First-principles data

DFT (r2SCAN) predicts that Pd3Cu2Ag3 in Immm has an interband ε2 (3 eV) of 9.5 and an interband ε2 (5 eV) of 4.8.

DFT (r2SCAN) gives Cu3Au-type ZrIr3 an interband ε2 (3 eV) of 25 and an interband ε2 (5 eV) of 14.

r2SCAN+rVV10 gives Ba2PdAuSb2 in P-6m2 an interband ε2 (0.5 eV) of 2.6, an interband ε2 (0.75 eV) of 15, an interband ε2 (1 eV) of 16, an interband ε2 (1.25 eV) of 9.2, an interband ε2 (1.5 eV) of 7.8 and an interband ε2 (2 eV) of 12.

DFT (r2SCAN) gives ZrNbNi2Ge4 in P4mm an interband ε2 (3 eV) of 17 and an interband ε2 (5 eV) of 12.

DFT (r2SCAN) gives tetragonal ScNiRhSi3 in I4/mmm, #139 an interband ε2 (0.5 eV) of 53, an interband ε2 (0.75 eV) of 37, an interband ε2 (1 eV) of 34, an interband ε2 (1.25 eV) of 22, an interband ε2 (1.5 eV) of 25 and an interband ε2 (2 eV) of 18.

DFT (r2SCAN) predicts that rhombohedral Y8CSe4S3 in R-3m, #166 has an interband ε2 (3 eV) of 2.8 and an interband ε2 (5 eV) of 5.6.

DFT (r2SCAN) predicts that monoclinic Ni4Cu2Si7 in C2/m, #12 has an interband ε2 (0.5 eV) of 41, an interband ε2 (0.75 eV) of 32, an interband ε2 (1 eV) of 39, an interband ε2 (1.25 eV) of 32, an interband ε2 (1.5 eV) of 20 and an interband ε2 (2 eV) of 16.

DFT (r2SCAN) predicts that trigonal Y2MgAu3 in P-3m1, #164 has an interband ε2 (0.5 eV) of 147, an interband ε2 (0.75 eV) of 51, an interband ε2 (1 eV) of 22, an interband ε2 (1.25 eV) of 11, an interband ε2 (1.5 eV) of 9.9 and an interband ε2 (2 eV) of 6.6.

DFT (r2SCAN) predicts that AuIn8Sn2 in C2/m has an interband ε2 (0.5 eV) of 182, an interband ε2 (0.75 eV) of 112, an interband ε2 (1 eV) of 73, an interband ε2 (1.25 eV) of 48, an interband ε2 (1.5 eV) of 38 and an interband ε2 (2 eV) of 22.

DFT (r2SCAN) gives tetragonal Sc2MgCrC in P4/mmm, #123 an interband ε2 (3 eV) of 11 and an interband ε2 (5 eV) of 6.9.

DFT (r2SCAN) gives tetragonal Nb2VCo9 in P4/mmm, #123 an interband ε2 (0.5 eV) of 30, an interband ε2 (0.75 eV) of 27, an interband ε2 (1 eV) of 28, an interband ε2 (1.25 eV) of 40, an interband ε2 (1.5 eV) of 51 and an interband ε2 (2 eV) of 50.

DFT (r2SCAN) gives Cr2Fe3Ge2 in R3m an interband ε2 (0.5 eV) of 68, an interband ε2 (0.75 eV) of 53, an interband ε2 (1 eV) of 35, an interband ε2 (1.25 eV) of 33, an interband ε2 (1.5 eV) of 28 and an interband ε2 (2 eV) of 25.

DFT (r2SCAN) predicts that Pd3Ag4Au4 in Amm2 has an interband ε2 (3 eV) of 9.3 and an interband ε2 (5 eV) of 4.7.

DFT (r2SCAN) predicts that Sc8CS3 in R-3m has an interband ε2 (3 eV) of 7.8 and an interband ε2 (5 eV) of 6.3.

DFT (r2SCAN) gives monoclinic YAuZn11 in C2/m, #12 an interband ε2 (3 eV) of 18 and an interband ε2 (5 eV) of 4.9.

DFT (r2SCAN) gives rhombohedral Ca4ZrTa3N8 in R-3m, #166 an interband ε2 (3 eV) of 5.7 and an interband ε2 (5 eV) of 2.7.

DFT (r2SCAN) gives tetragonal La2Sc4Sn3O2 in I4/mmm, #139 an interband ε2 (3 eV) of 12 and an interband ε2 (5 eV) of 7.8.

DFT (r2SCAN) gives tetragonal Ti2Cu2Zn in I4/mmm, #139 an interband ε2 (3 eV) of 12 and an interband ε2 (5 eV) of 7.3.

DFT (r2SCAN) gives Zr6As2N in C2/m an interband ε2 (3 eV) of 13 and an interband ε2 (5 eV) of 10.

DFT (r2SCAN) gives trigonal ordered Cs0.5Rb0.5AuHg in P-3m1, #164 an interband ε2 (0.5 eV) of 11, an interband ε2 (0.75 eV) of 2.7, an interband ε2 (1 eV) of 1.4, an interband ε2 (1.25 eV) of 0.95, an interband ε2 (1.5 eV) of 0.89 and an interband ε2 (2 eV) of 2.6.

DFT (r2SCAN) gives orthorhombic La3Rh4Zn4 in Immm, #71 an interband ε2 (0.5 eV) of 63, an interband ε2 (0.75 eV) of 45, an interband ε2 (1 eV) of 40, an interband ε2 (1.25 eV) of 35, an interband ε2 (1.5 eV) of 32 and an interband ε2 (2 eV) of 26.

DFT (r2SCAN) gives orthorhombic ZrPd6Pt5 in Immm, #71 an interband ε2 (3 eV) of 14 and an interband ε2 (5 eV) of 6.0.

DFT (r2SCAN) predicts that orthorhombic Ca6Zn5Ga in Cmmm, #65 has an interband ε2 (3 eV) of 5.8 and an interband ε2 (5 eV) of 4.9.

DFT (r2SCAN) predicts that orthorhombic La3Ag4Sn4 in Immm, #71 has an interband ε2 (0.5 eV) of 29, an interband ε2 (0.75 eV) of 16, an interband ε2 (1 eV) of 14, an interband ε2 (1.25 eV) of 19, an interband ε2 (1.5 eV) of 23 and an interband ε2 (2 eV) of 19.